Simulation summary

## Ga2Mg3 (space group No. 71)
r2SCAN results
C_abs/V of a small sphere in water (400–700 nm): 7.8 μm²/μm³
C_abs/V of a small sphere in water (700–1350 nm): 3.8 μm²/μm³

## Ag6ClF7 (space group R3)
r2SCAN results
∂Eg/∂p: -17.8 meV/GPa
calculated ∂Eg/∂(ln V): 0.98 eV
calculated direct band gap deformation potential ∂Eg,dir/∂ln V: 1.14 eV
bulk modulus −V(∂P/∂V): 55.4 GPa

## Ga2IrSc (space group No. 63)
vdW-DF2 results
remark: doubtful: it relaxed to a cell whose proportions differ from the given one's by over 8%
volume per atom: 18.5 A^3/atom

## AsBeLi (space group No. 129), (100)-oriented surface, terminated by half a layer of AsBeLi, with AsBeLi beneath, from the bulk band edges
HSE06 results
E_vac − E_CBM: 2.99 eV

## Ni4P4V5 (space group No. 87)
r2SCAN results
elastic shear modulus: 116 GPa
Young's modulus (Y): 297 GPa

## Au8OF6 (space group R-3)
HSE06 results
remark: doubtful
calculated E_gap: 0.91 eV

## Cd2Hg2SeTe3 (space group P3m1)
SevenNet-l3i5 (machine-learned potential) results
formation enthalpy: -0.32 eV per atom

## NiRuScSn (space group No. 216)
PET-OMat-S (machine-learned potential) results
frequency of the lowest Γ-point optical mode (negative values denote imaginary frequencies): 144.3 1/cm